First-principles data

DFT (PBE) run on rhombohedral lanthanum gallium oxide finished: cell volume V (hexagonal axes, Z = 6) = 365.5 Å³
HSE06 hybrid DFT run on TaVAu6 [Cmmm, no. 65] finished: volume of the unit cell = 276.2 Å³, number of atoms in the cell = 16
r²SCAN+rVV10 run on Ca6P3N [R-3, no. 148] finished: volume of the conventional unit cell (hexagonal axes, Z = 6) = 1550 Å³
DFT (PBEsol) run on Fe3AlNi2 [P3m1] (remark: doubtful) finished: unit cell volume = 64.31 Å³, number of formula units Z = 1
r²SCANh run on CaCu2O3 [C2/c, no. 15] finished: unit cell volume = 274.1 Å³, number of formula units Z = 4
r²SCAN+rVV10 run on C8H6ClFO3 [P21, no. 4] finished: unit cell volume = 806.4 Å³, number of formula units Z = 4, volume per atom = 10.61 Å³
DFT (PBEsol) run on YZrB4 [Pmmm, no. 47] finished: volume of the conventional unit cell (6 atoms) = 65.42 Å³
DFT (PBE) run on TaNbCN [R3m, no. 160] finished: conventional cell volume (hexagonal axes, Z = 3) = 132.5 Å³
r2SCAN meta-GGA run on chalcopyrite NaPN2 [I-42d, no. 122] finished: cell volume = 171.7 Å³, number of formula units Z = 4, volume per atom = 10.73 Å³
MACE-MPA-0 (machine-learned potential) run on HfTi2C2N [P3m1, no. 156] finished: volume of the unit cell = 64.74 Å³, number of atoms in the cell = 6, volume per atom = 10.79 Å³
r²SCAN+rVV10 run on PbZrS3 [Pnma, no. 62] finished: volume of the conventional unit cell (Z = 4) = 464.0 Å³
AM05 run on Tl2ZnI2Cl2 [P21, no. 4] finished: unit cell volume (14 atoms) = 468.1 Å³